DFT results

Q: What does r2SCAN+U give for YCrGeO₅ in C2/c?
A: The net moment is 0.00 μB/formula unit.

Task: estimate the DFT-LDA result for Fe₅Ge in P3̄m1.
Answer: net moment 9.10 μB/formula unit

Q: What does r2SCAN+rVV10 give for La₂I₃Cl₃ in P6̄?
A: The net moment is 0.00 μB/formula unit.

Q: What does r2SCAN+rVV10 give for CsHgI₃ in C2/m?
A: The net moment is 0.00 μB/formula unit.

Q: What does r2SCAN meta-GGA give for Gd₁₂Mg₃Al₁₀Si₆O₄₈ in R3̄ (remark: the magnetic order is undecided)?
A: The net moment is 0.00 μB/formula unit.

Task: estimate the r2SCAN meta-GGA result for SrIrIn₄ in Pmma.
Answer: net moment 0.00 μB/formula unit

Q: What does r2SCAN+rVV10 give for CdZn₂Be₂S₅ in P1?
A: The net moment is 0.00 μB/formula unit.

Q: What does r2SCAN+rVV10 give for Ba3LuCrS6 in R-3c?
A: The net moment is 0.00 μB/formula unit.